Formula & Space group & Theory & Remark & Result \\
\hline
Hf₆La₂BaN₉ & C2/m & r2SCAN & - & volume of the conventional unit cell 491.8 Å³; number of atoms in the cell 36; volume per atom 13.66 Å³ \\
rhombohedral Lu6MoO12 & R-3 & HSE06 & - & unit cell volume (hexagonal axes, Z = 3) 736.4 Å³ \\
GaZnSc₂ & Cmcm & r2SCAN & - & volume of the conventional unit cell 299.0 Å³; number of atoms in the cell 16 \\
alpha-elemental thallium & - & CHGNet 0.3.0 (machine-learned potential) & - & conventional cell volume 63.07 Å³; number of atoms in the cell 2; volume per atom 31.53 Å³ \\
In₂Te₂S₃ & C2/m & PBEsol+D3 & doubtful: it relaxed to a cell whose proportions differ from the given one's by over 8% & unit cell volume 368.3 Å³; number of formula units Z 2 \\
Ga₂BaSe₄ & Cccm & PET-OMat-S (machine-learned potential) & - & volume of the conventional unit cell 852.5 Å³; number of formula units Z 4; volume per atom 30.45 Å³ \\
IrAlPdO₆ & P3̄1c & r2SCAN & - & unit cell volume (Z = 2) 179.6 Å³ \\
C6Cl4S4 & P21/c & HSE06+D3(BJ) & - & unit cell volume (Z = 2) 557.1 Å³ \\
TeSe₂O₆ & P2₁/c & HSE06 & - & unit-cell volume (18 atoms) 304.2 Å³ \\
WCrN₂ & P3̄m1 & r2SCAN & - & unit cell volume 37.72 Å³; number of atoms in the cell 4 \\
Pr3BiTe2 & Cmmm & r²SCAN+rVV10 & - & unit cell volume (Z = 4) 799.4 Å³ \\
AlIn₃P₄ & P4̄m2 & GFN1-xTB (tight binding) & - & unit cell volume 200.6 Å³; number of formula units Z 1 \\
LiAcMn2H8 & R-3 & r2SCAN & - & cell volume (hexagonal axes, Z = 3) 350.6 Å³ \\
antiperovskite AlSc₃C & Pm3̄m & PBEsol & - & volume of the unit cell (5 atoms) 89.39 Å³ \\
In₂PBi & I4̄2d & MACE-MPA-0 (machine-learned potential) & - & unit-cell volume (Z = 4) 517.7 Å³ \\
MnFe2In & Fm-3m & SevenNet-0 (machine-learned potential) & - & unit cell volume 230.8 Å³; number of formula units Z 4; volume per atom 14.43 Å³ \\
MgBePo2 & P-4m2 & r2SCAN & - & volume of the unit cell (Z = 1) 123.2 Å³ \\
cubic KBH4 & F-43m & SevenNet-0+D3(BJ) (machine-learned potential) & - & cell volume (Z = 4) 280.3 Å³ \\
Ni₄Cr & I4/m & PBEsol & - & volume of the unit cell 104.1 Å³; number of atoms in the cell 10 \\
ThTeCl₂ & Pnma & r2SCAN & - & volume of the unit cell (16 atoms) 515.8 Å³ \\
MoTi₄Se₄ & I4/m & r2SCAN & - & unit cell volume 323.5 Å³; number of formula units Z 2 \\
ordered Li₀.₅Na₀.₅Cl₀.₅Br₀.₅ & R3m & PBE & - & volume of the conventional unit cell (hexagonal axes) 264.7 Å³; number of atoms in the cell 12; volume per atom 22.06 Å³ \\
Cd₃PbSe₄ & R3m & LDA & - & cell volume V (hexagonal axes) 710.5 Å³; number of formula units Z 3 \\
hexagonal cadmium(II) selenide & - & LDA & - & cell volume 110.2 Å³; number of formula units Z 2; volume per atom 27.55 Å³ \\
Rh4Si3As & Cmc21 & r2SCAN & - & volume of the unit cell 455.7 Å³; number of atoms in the cell 32 \\
MgB₂O₃F₂ & P2₁ & r2SCAN & - & unit-cell volume 136.6 Å³; number of atoms in the cell 16 \\
Ga₃InSc₂N₆ & Pm & PET-OMat-S (machine-learned potential) & - & cell volume V (12 atoms) 131.3 Å³ \\
PbSi5N8 & Pm & PET-OMAD-S (machine-learned potential) & - & conventional cell volume 159.4 Å³; number of formula units Z 1 \\
Co₂B₃ & P6₃/mmc & LDA & - & unit cell volume (Z = 2) 76.98 Å³ \\
Zn6S3Se2Te & P3m1 & r²SCAN+rVV10 & - & unit cell volume 261.2 Å³; number of formula units Z 1 \\
PbBaS₂ & R3̄m & r²SCAN+rVV10+SOC & - & volume of the unit cell (hexagonal axes, Z = 3) 352.1 Å³ \\
Ti₂ThSrO₆ & Pmc2₁ & r²SCAN+U & - & unit cell volume 251.4 Å³; number of atoms in the cell 20; volume per atom 12.57 Å³ \\